## GaMgAgSe₃ (Cm, monoclinic), selenium vacancy, Wyckoff 2a (0.5, 0, 0.72), at the chemical potential limit that most favors the defect
r2SCAN+rVV10 with HSE06 band edges results
defect formation energy at the valence band maximum (q = +2): 1.69 eV
defect formation energy at the valence band maximum (q = 0): 1.60 eV
defect formation energy at the valence band maximum (q = -1): 3.06 eV
defect formation energy at the valence band maximum (q = -2): 4.87 eV

## orthorhombic strontium zirconium oxide (Pnma, orthorhombic), zirconium vacancy, under the most favorable growth conditions for the defect
r2SCAN with HSE06 band edges results
defect formation energy at the valence band maximum (q = +4): 1.01 eV
defect formation energy at the valence band maximum (q = +3): 2.27 eV
defect formation energy at the valence band maximum (q = +1): 5.15 eV
defect formation energy at the valence band maximum (q = 0): 6.51 eV
defect formation energy at the valence band maximum (q = -1): 8.42 eV
defect formation energy at the valence band maximum (q = -2): 10.38 eV

## BiSc(BO3)2 (R-3), Sn on Bi's site, in the growth that favours it most
r2SCAN with HSE06 band edges results
defect formation energy at the valence band maximum (q = +1): -1.27 eV
defect formation energy at the valence band maximum (q = 0): 1.82 eV
defect formation energy at the valence band maximum (q = -1): 4.20 eV

## ZnMgSe₂ (Pmn2₁, orthorhombic), magnesium interstitial, under the most favorable growth conditions for the defect
r2SCAN+rVV10 with HSE06 band edges results
remark: further charges may be stable
defect formation energy at the valence band maximum (q = +2): -1.55 eV

## tetragonal barium yttrium tantalate, tantalum-on-yttrium antisite, under the most favorable growth conditions for the defect
r2SCAN with HSE06 band edges results
defect formation energy at the valence band maximum (q = +2): -8.32 eV
defect formation energy at the valence band maximum (q = +1): -3.70 eV
defect formation energy at the valence band maximum (q = 0): 1.35 eV
defect formation energy at the valence band maximum (q = -1): 6.04 eV

## full-Heusler TiFe₂Si, indium dopant on a silicon site, under the most favorable growth conditions for the defect
r2SCAN with HSE06 band edges results
defect formation energy at the valence band maximum (q = 0): 2.58 eV
defect formation energy at the valence band maximum (q = -1): 2.58 eV

## β-trisilicon tetranitride (P6₃/m, hexagonal), tantalum at an interstitial site, under the most favorable growth conditions for the defect
r2SCAN with HSE06 band edges results
defect formation energy at the valence band maximum (q = +1): 4.12 eV
defect formation energy at the valence band maximum (q = 0): 7.81 eV

## Sr2InTaO6 (C2/m), Mg on In's site, in the growth that favours it most
r2SCAN with HSE06 band edges results
remark: further charges may be stable
defect formation energy at the valence band maximum (q = 0): 1.20 eV
defect formation energy at the valence band maximum (q = -1): 2.16 eV

## lanthanum zinc titanate (La₂ZnTiO₆) (P2₁/c, monoclinic), zinc-on-titanium antisite, under the most favorable growth conditions for the defect
r2SCAN with HSE06 band edges results
defect formation energy at the valence band maximum (q = -2): 4.38 eV

## Pd₃Rb₂Se₄ (Fddd, orthorhombic), bromine dopant on a selenium site, under the most favorable growth conditions for the defect
r2SCAN+rVV10 with HSE06 band edges results
remark: further charges may be stable
defect formation energy at the valence band maximum (q = +1): 0.82 eV
defect formation energy at the valence band maximum (q = -1): 3.65 eV

## CdCON₂H₄Cl₂ (P1̄, triclinic), oxygen vacancy, at the chemical potentials of the host's decomposition phases
r2SCAN+rVV10 with HSE06 band edges results
remark: further charges may be stable
defect formation energy at the valence band maximum (q = +2): -1.49 eV
defect formation energy at the valence band maximum (q = 0): 1.37 eV

## lithium carbodiimide (Li₂CN₂) (I4/mmm, tetragonal), lithium interstitial, under the most favorable growth conditions for the defect
r2SCAN with HSE06 band edges results
remark: further charges may be stable
defect formation energy at the valence band maximum (q = +1): -2.31 eV

## Ti₂Tb₂O₅S₂ (I4/mmm, tetragonal), oxygen-on-sulfur antisite, under the most favorable growth conditions for the defect
r2SCAN with HSE06 band edges results
defect formation energy at the valence band maximum (q = +1): 0.84 eV
defect formation energy at the valence band maximum (q = 0): 0.88 eV

## BaTe₄O₉ (C2/c, monoclinic), hydrogen at an interstitial site, under the most favorable growth conditions for the defect
r2SCAN with HSE06 band edges results
defect formation energy at the valence band maximum (q = +1): -1.32 eV
defect formation energy at the valence band maximum (q = 0): 1.87 eV
defect formation energy at the valence band maximum (q = -1): 3.87 eV

## GaSr₂BaO₄F (I4/mcm, tetragonal), lanthanum dopant on a strontium site, under the most favorable growth conditions for the defect
r2SCAN with HSE06 band edges results
defect formation energy at the valence band maximum (q = +1): -3.05 eV
defect formation energy at the valence band maximum (q = -1): 7.31 eV

## alpha-titanium nitride bromide (Pmmn, orthorhombic), sulfur dopant on a nitrogen site, at the chemical potentials of the host's decomposition phases
r2SCAN+rVV10 with HSE06 band edges results
remark: further charges may be stable
defect formation energy at the valence band maximum (q = 0): 1.26 eV

## 27R-carborundum, arsenic dopant on a silicon site, Wyckoff 3a (0, 0, 0.3), at the chemical potential limit that most favors the defect
r2SCAN with HSE06 band edges results
defect formation energy at the valence band maximum (q = +1): 0.12 eV
defect formation energy at the valence band maximum (q = 0): 2.98 eV

## GaInN₂ (I4̄2d, tetragonal), oxygen dopant on a nitrogen site, at the chemical potentials of the host's decomposition phases
r2SCAN with HSE06 band edges results
defect formation energy at the valence band maximum (q = +1): -1.33 eV
defect formation energy at the valence band maximum (q = 0): 0.16 eV

## hexagonal trilithium phosphide (P6₃/mmc, hexagonal), lithium interstitial, under the most favorable growth conditions for the defect
r2SCAN with HSE06 band edges results
defect formation energy at the valence band maximum (q = +1): -0.87 eV
defect formation energy at the valence band maximum (q = 0): 0.40 eV

## Cu2HgO4 (I41/a), interstitial O, in equilibrium with the phases into which the crystal would decompose
r2SCAN with HSE06 band edges results
remark: further charges may be stable
defect formation energy at the valence band maximum (q = 0): 1.89 eV

## ZnAl2Se4 (I-4), Al on Zn's site, in the growth that favours it most
r2SCAN with HSE06 band edges results
remark: further charges may be stable
defect formation energy at the valence band maximum (q = +1): -2.03 eV
defect formation energy at the valence band maximum (q = -1): 4.15 eV

## GaAlSb2 (I-42d), O on Sb's site, in the growth that favours it most
r2SCAN+rVV10 with HSE06 band edges results
remark: further charges may be stable
defect formation energy at the valence band maximum (q = +1): 2.82 eV
defect formation energy at the valence band maximum (q = 0): 3.40 eV
defect formation energy at the valence band maximum (q = -1): 3.79 eV
defect formation energy at the valence band maximum (q = -2): 4.87 eV
defect formation energy at the valence band maximum (q = -3): 6.20 eV

## Cu2SiSe3 (Cc), Si vacancy, in the growth that favours it most
r2SCAN with HSE06 band edges results
remark: further charges may be stable
defect formation energy at the valence band maximum (q = +1): 3.63 eV
defect formation energy at the valence band maximum (q = 0): 2.81 eV

## SnGeS₃ (P2₁/c, monoclinic), hydrogen at an interstitial site, under the most favorable growth conditions for the defect
r2SCAN+rVV10 with HSE06 band edges results
defect formation energy at the valence band maximum (q = +1): 0.42 eV
defect formation energy at the valence band maximum (q = 0): 2.07 eV
defect formation energy at the valence band maximum (q = -1): 2.65 eV

## Zr₃SiO₈ (I4̄2m, tetragonal), zirconium-on-silicon antisite, under the most favorable growth conditions for the defect
r2SCAN with HSE06 band edges results
remark: further charges may be stable
defect formation energy at the valence band maximum (q = 0): 0.43 eV

## 3R-molybdenum(IV) sulfide (R3m, rhombohedral), tantalum dopant on a molybdenum site, under the most favorable growth conditions for the defect
r2SCAN+rVV10 with HSE06 band edges results
defect formation energy at the valence band maximum (q = 0): 0.17 eV
defect formation energy at the valence band maximum (q = -1): 0.25 eV

## CuGePS (R3m, rhombohedral), dysprosium dopant on a copper site, under the most favorable growth conditions for the defect
r2SCAN with HSE06 band edges results
remark: further charges may be stable
defect formation energy at the valence band maximum (q = +2): 2.54 eV
defect formation energy at the valence band maximum (q = +1): 3.08 eV
defect formation energy at the valence band maximum (q = 0): 3.70 eV

## RhBa₄SbO₈ (Cmmm, orthorhombic), erbium dopant on a barium site, 4i site at (0, 0.35, 0), under the growth conditions most favorable for the defect
r2SCAN with HSE06 band edges results
remark: further charges may be stable
defect formation energy at the valence band maximum (q = +1): 1.55 eV

## tungsten disulphide (WS₂) (P6̄m2, hexagonal), praseodymium dopant on a tungsten site, Wyckoff 1a (0, 0, 0), at the chemical potential limit that most favors the defect
r2SCAN+rVV10 with HSE06 band edges results
remark: further charges may be stable
defect formation energy at the valence band maximum (q = 0): 6.09 eV
defect formation energy at the valence band maximum (q = -1): 6.38 eV

## ScInB₂O₆ (R3̄, rhombohedral), tin dopant on an indium site, under the most favorable growth conditions for the defect
r2SCAN with HSE06 band edges results
defect formation energy at the valence band maximum (q = +1): -3.18 eV
defect formation energy at the valence band maximum (q = 0): 1.36 eV
defect formation energy at the valence band maximum (q = -1): 5.34 eV

## Ca₂Ge₃O₈ (C2/m, monoclinic), germanium vacancy, 4h site at (0, 0.26, 0.5), under the most favorable growth conditions for the defect
r2SCAN with HSE06 band edges results
defect formation energy at the valence band maximum (q = +2): 4.11 eV
defect formation energy at the valence band maximum (q = +1): 4.64 eV
defect formation energy at the valence band maximum (q = 0): 6.15 eV
defect formation energy at the valence band maximum (q = -1): 8.03 eV
defect formation energy at the valence band maximum (q = -3): 12.72 eV
defect formation energy at the valence band maximum (q = -4): 16.09 eV

## Ca₂GeSiN₄ (I4̄, tetragonal), vanadium dopant on a germanium site, at the chemical potentials of the host's decomposition phases
r2SCAN with HSE06 band edges results
defect formation energy at the valence band maximum (q = +1): -1.04 eV
defect formation energy at the valence band maximum (q = 0): 1.80 eV
defect formation energy at the valence band maximum (q = -1): 5.20 eV
defect formation energy at the valence band maximum (q = -2): 9.72 eV
defect formation energy at the valence band maximum (q = -3): 14.70 eV